Calculated properties

Crystal; Space group; System; Method; Calculated VBM–CBM gap [eV]
TiAg2Al; P4/mmm, no. 123; constrained to the TiCu2Al lattice; r2SCAN; 0.0
ordered CdS0.75Se0.25; Pmn21, no. 31; -; HSE06; 2.0
AuPd2CuSn2; P3m1, no. 156; ε = +1% along [1-100], all other strain components zero; HSE06; 0.0
ScRu5Al4; P4/mmm, no. 123; -; r2SCAN; 0.0
CaCr1.5Al0.5O4; Pnma, no. 62; configurationally random alloy; HSE06; 4.7
ordered Hg0.2Zn0.8S0.4Se0.6; R3m, no. 160; (10-10) biaxial strain, ε = -2.4%; vdW-DF-cx; 0.9
Ni3CuSi2; P6/mmm; -; LDA; 0.0
BiSc2AlN4; Pmmm, no. 47; -; r2SCAN+SOC; 0.0
Sr3Cu2Si2; C2/m, no. 12; -; r2SCAN; 0.0
C4H7CuNO5; P21/c, no. 14; -; r2SCAN+rVV10; 1.7
KLiCu2Br4; I222; +0.5% uniaxial strain along [010]; PBEsol; 2.0
CaMgSe2; P4/mmm; -; B3LYP; 2.5
BaGa2SiIn; Fmm2, no. 42; -; HSE06; 0.0
ordered WSe0.25S1.75; P63mc, no. 186; start: r²SCAN; GW (G0W0 from r2SCAN); 1.8
Zn4Cu; I4/mmm, no. 139; -; HSE06; 0.0
SbPbF7; P-1, no. 2; at p = 4 GPa; r2SCAN+rVV10; 4.4